DFT results

crystal & space group & functional & hole effective mass along [100] [m₀] & hole effective mass along [010] [m₀] & effective hole mass along the ab-plane normal [m₀] \\
\hline
Cs2PrSmS4 & P2/m, No. 10 & r2SCAN+rVV10 & 0.75 & 0.75 & 3.9 \\